Computed values

Task: estimate the HSE06+SOC result for conduction-band electrons in Zn3Al2S6 (No. 146).
Answer: peak thermoelectric power factor per relaxation time at 300 K 9.5 ×10¹⁰ W/(m K² s), peak thermoelectric power factor per relaxation time at 600 K 28 ×10¹⁰ W/(m K² s) and peak thermoelectric power factor per relaxation time at 900 K 45 ×10¹⁰ W/(m K² s)

Q: What does HSE06+SOC give for conduction-band electrons in ScB3O6 (No. 5)?
A: The peak thermoelectric power factor per relaxation time at 300 K is 8.5 ×10¹⁰ W/(m K² s), the peak thermoelectric power factor per relaxation time at 600 K is 15 ×10¹⁰ W/(m K² s) and the peak thermoelectric power factor per relaxation time at 900 K is 20 ×10¹⁰ W/(m K² s).

Task: estimate the r2SCAN+SOC result for holes in KNaO (P4/nmm).
Answer: peak thermoelectric power factor per relaxation time at 300 K 14 ×10¹⁰ W/(m K² s), peak thermoelectric power factor per relaxation time at 600 K 26 ×10¹⁰ W/(m K² s) and peak thermoelectric power factor per relaxation time at 900 K 28 ×10¹⁰ W/(m K² s)

Q: What does r2SCAN+SOC give for conduction-band electrons in Sb2TeSe2 (No. 160) (remark: The undoped crystal's own electrons and holes change the coefficient by 10 μV/K or more up to 10¹⁹ per cm³ at 600 K and up to 10¹⁹ at 900 K, and the second set's often at heavier doping and lower temperature too. Those values, of which some even have their sign reversed, hang on the gap, and on giving electrons and holes the same relaxation time. r2SCAN usually makes a gap too narrow. HSE06 gives these bands a gap of 0.32 eV)?
A: The peak thermoelectric power factor per relaxation time at 600 K is 38 ×10¹⁰ W/(m K² s) and the peak thermoelectric power factor per relaxation time at 900 K is 69 ×10¹⁰ W/(m K² s).

Task: estimate the HSE06+SOC result for hole-type charge carriers in Sn3As2S6 (No. 147).
Answer: peak thermoelectric power factor per relaxation time at 300 K 2.0 ×10¹⁰ W/(m K² s), peak thermoelectric power factor per relaxation time at 600 K 5.5 ×10¹⁰ W/(m K² s) and peak thermoelectric power factor per relaxation time at 900 K 10 ×10¹⁰ W/(m K² s)

Task: estimate the HSE06+SOC result for holes in InSbO4 (P21/c).
Answer: peak thermoelectric power factor per relaxation time at 300 K 6.3 ×10¹⁰ W/(m K² s), peak thermoelectric power factor per relaxation time at 600 K 20 ×10¹⁰ W/(m K² s) and peak thermoelectric power factor per relaxation time at 900 K 32 ×10¹⁰ W/(m K² s)

Q: What does HSE06+SOC give for conduction-band electrons in CdAlSbTe (No. 160)?
A: The peak τ-scaled power factor σS²/τ at 300 K under the constraint abs(S) ≥ 100 μV K⁻¹ is 1.3 ×10¹⁰ W/(m K² s) and the peak τ-scaled power factor σS²/τ at 600 K under the constraint abs(S) ≥ 100 μV K⁻¹ is 39 ×10¹⁰ W/(m K² s).

Task: estimate the HSE06+SOC result for conduction-band electrons in rubidium hydrosulfide (RbSH) (No. 11).
Answer: peak τ-scaled power factor σS²/τ at 900 K under the constraint abs(S) ≥ 100 μV K⁻¹ 14 ×10¹⁰ W/(m K² s)

Task: estimate the r2SCAN+SOC result for holes in Nb2O5 (P21/m).
Answer: peak thermoelectric power factor per relaxation time at 300 K 13 ×10¹⁰ W/(m K² s), peak thermoelectric power factor per relaxation time at 600 K 22 ×10¹⁰ W/(m K² s) and peak thermoelectric power factor per relaxation time at 900 K 25 ×10¹⁰ W/(m K² s)

Q: What does r2SCAN+SOC give for hole-type charge carriers in GeSiS4 (No. 82)?
A: The peak thermoelectric power factor per relaxation time at 300 K is 24 ×10¹⁰ W/(m K² s), the peak thermoelectric power factor per relaxation time at 600 K is 44 ×10¹⁰ W/(m K² s) and the peak thermoelectric power factor per relaxation time at 900 K is 50 ×10¹⁰ W/(m K² s).

Task: estimate the HSE06+SOC result for hole-type charge carriers in tialite (aluminum titanate).
Answer: peak thermoelectric power factor per relaxation time at 300 K 6.5 ×10¹⁰ W/(m K² s), peak thermoelectric power factor per relaxation time at 600 K 21 ×10¹⁰ W/(m K² s) and peak thermoelectric power factor per relaxation time at 900 K 33 ×10¹⁰ W/(m K² s)

Task: estimate the r2SCAN+SOC result for hole-type charge carriers in Zn2TeSe (No. 160) (remark: The undoped crystal's own electrons and holes change the coefficient by 10 μV/K or more up to 10¹⁸ per cm³ at 900 K, and the second set's often at heavier doping and lower temperature too. Those values hang on the gap, and on giving electrons and holes the same relaxation time. r2SCAN usually makes a gap too narrow. HSE06 gives these bands a gap of 1.26 eV).
Answer: peak thermoelectric power factor per relaxation time at 300 K 3.3 ×10¹⁰ W/(m K² s), peak thermoelectric power factor per relaxation time at 600 K 11 ×10¹⁰ W/(m K² s) and peak thermoelectric power factor per relaxation time at 900 K 20 ×10¹⁰ W/(m K² s)

Q: What does r2SCAN+SOC give for conduction-band electrons in SrMg2CrN4 (No. 31)?
A: The peak thermoelectric power factor per relaxation time at 300 K is 18 ×10¹⁰ W/(m K² s), the peak thermoelectric power factor per relaxation time at 600 K is 31 ×10¹⁰ W/(m K² s) and the peak thermoelectric power factor per relaxation time at 900 K is 36 ×10¹⁰ W/(m K² s).

Task: estimate the r2SCAN+SOC result for conduction-band electrons in Hf3ZrS8 (No. 166) (remark: The undoped crystal's own electrons and holes change the coefficient by 10 μV/K or more up to 10¹⁸ per cm³ at 900 K, and the second set's often at heavier doping and lower temperature too. Those values hang on the gap, and on giving electrons and holes the same relaxation time. r2SCAN usually makes a gap too narrow. HSE06 gives these bands a gap of 1.69 eV).
Answer: peak thermoelectric power factor per relaxation time at 300 K 14 ×10¹⁰ W/(m K² s), peak thermoelectric power factor per relaxation time at 600 K 40 ×10¹⁰ W/(m K² s) and peak thermoelectric power factor per relaxation time at 900 K 69 ×10¹⁰ W/(m K² s)

Q: What does r2SCAN+SOC give for hole-type charge carriers in rock salt barium selenide?
A: The peak thermoelectric power factor per relaxation time at 300 K is 21 ×10¹⁰ W/(m K² s), the peak thermoelectric power factor per relaxation time at 600 K is 54 ×10¹⁰ W/(m K² s) and the peak thermoelectric power factor per relaxation time at 900 K is 86 ×10¹⁰ W/(m K² s).

Task: estimate the r2SCAN+SOC result for conduction-band electrons in Bi3ScS6 (No. 148) (remark: The undoped crystal's own electrons and holes change the coefficient by 10 μV/K or more up to 10¹⁸ per cm³ at 900 K, and the second set's often at heavier doping and lower temperature too. Those values hang on the gap, and on giving electrons and holes the same relaxation time. r2SCAN usually makes a gap too narrow. HSE06 gives these bands a gap of 1.78 eV).
Answer: peak thermoelectric power factor per relaxation time at 300 K 7.1 ×10¹⁰ W/(m K² s), peak thermoelectric power factor per relaxation time at 600 K 10 ×10¹⁰ W/(m K² s) and peak thermoelectric power factor per relaxation time at 900 K 11 ×10¹⁰ W/(m K² s)

Task: estimate the r2SCAN+SOC result for conduction-band electrons in orthorhombic silicon diselenide.
Answer: peak thermoelectric power factor per relaxation time at 300 K 3.9 ×10¹⁰ W/(m K² s), peak thermoelectric power factor per relaxation time at 600 K 11 ×10¹⁰ W/(m K² s) and peak thermoelectric power factor per relaxation time at 900 K 23 ×10¹⁰ W/(m K² s)

Task: estimate the HSE06+SOC result for conduction-band electrons in SrB2C2 (No. 140).
Answer: peak τ-scaled power factor σS²/τ at 600 K under the constraint abs(S) ≥ 100 μV K⁻¹ 21 ×10¹⁰ W/(m K² s)

Q: What does r2SCAN+SOC give for conduction-band electrons in TlCl2 (No. 88)?
A: The peak thermoelectric power factor per relaxation time at 300 K is 17 ×10¹⁰ W/(m K² s), the peak thermoelectric power factor per relaxation time at 600 K is 25 ×10¹⁰ W/(m K² s) and the peak thermoelectric power factor per relaxation time at 900 K is 26 ×10¹⁰ W/(m K² s).

Task: estimate the HSE06+SOC result for hole-type charge carriers in InAlSeS2 (No. 36).
Answer: peak thermoelectric power factor per relaxation time at 300 K 15 ×10¹⁰ W/(m K² s), peak thermoelectric power factor per relaxation time at 600 K 33 ×10¹⁰ W/(m K² s) and peak thermoelectric power factor per relaxation time at 900 K 45 ×10¹⁰ W/(m K² s)

Task: estimate the r2SCAN+SOC result for conduction-band electrons in double perovskite NaLaMgWO6 (No. 12).
Answer: peak thermoelectric power factor per relaxation time at 300 K 6.6 ×10¹⁰ W/(m K² s), peak thermoelectric power factor per relaxation time at 600 K 12 ×10¹⁰ W/(m K² s) and peak thermoelectric power factor per relaxation time at 900 K 16 ×10¹⁰ W/(m K² s)

Q: What does r2SCAN+SOC give for hole-type charge carriers in Ag2MgSiTe4 (No. 121) (remark: The undoped crystal's own electrons and holes change the coefficient by 10 μV/K or more up to 10¹⁸ per cm³ at 900 K, and the second set's often at heavier doping and lower temperature too. Those values hang on the gap, and on giving electrons and holes the same relaxation time. r2SCAN usually makes a gap too narrow. HSE06 gives these bands a gap of 1.22 eV)?
A: The peak τ-scaled power factor σS²/τ at 300 K under the constraint abs(S) ≥ 100 μV K⁻¹ is 5.7 ×10¹⁰ W/(m K² s) and the peak τ-scaled power factor σS²/τ at 600 K under the constraint abs(S) ≥ 100 μV K⁻¹ is 30 ×10¹⁰ W/(m K² s).

Q: What does r2SCAN+SOC give for hole-type charge carriers in Cu2SnO3 (No. 44) (remark: The undoped crystal's own electrons and holes change the coefficient by 10 μV/K or more up to 10²¹ per cm³ at 300 K, up to 10²¹ at 600 K and up to 10²¹ at 900 K, and the second set's often at heavier doping and lower temperature too. Those values, of which some even have their sign reversed, hang on the overlap, and on giving electrons and holes the same relaxation time. r2SCAN can close a real gap. HSE06 gives these bands no gap)?
A: The peak thermoelectric power factor per relaxation time at 300 K is 4.5 ×10¹⁰ W/(m K² s), the peak thermoelectric power factor per relaxation time at 600 K is 4.6 ×10¹⁰ W/(m K² s) and the peak thermoelectric power factor per relaxation time at 900 K is 1.1 ×10¹⁰ W/(m K² s).

Q: What does r2SCAN+SOC give for holes in BiPdSbO6 (P-31c) (remark: The undoped crystal's own electrons and holes change the coefficient by 10 μV/K or more up to 10¹⁸ per cm³ at 900 K, and the second set's often at heavier doping and lower temperature too. Those values hang on the gap, and on giving electrons and holes the same relaxation time. r2SCAN usually makes a gap too narrow. HSE06 gives these bands a gap of 2.10 eV)?
A: The peak thermoelectric power factor per relaxation time at 300 K is 21 ×10¹⁰ W/(m K² s), the peak thermoelectric power factor per relaxation time at 600 K is 32 ×10¹⁰ W/(m K² s) and the peak thermoelectric power factor per relaxation time at 900 K is 37 ×10¹⁰ W/(m K² s).